Computed values

According to r²SCAN+rVV10, ordered Ba₀.₅Ca₀.₅Te (No. 166) has a 11 component of the elastic stiffness tensor in Voigt notation of 62.6 GPa, a 12 component of the elastic stiffness tensor in Voigt notation of 19.7 GPa, a 13 component of the elastic stiffness tensor in Voigt notation of 26.5 GPa, a 33 component of the elastic stiffness tensor in Voigt notation of 59.1 GPa, a 44 component of the elastic stiffness tensor in Voigt notation of 29.8 GPa and a 14 component of the elastic stiffness tensor in Voigt notation of 9.9 GPa.

At the r²SCAN+rVV10 level, the TiN(100) (Fm-3m)/AlSb(100) (F-43m) interface, fit 2 (remark: this method failed a lab check: work of separation) shows an ideal work of separation (W_sep) of 1.32 J/m^2.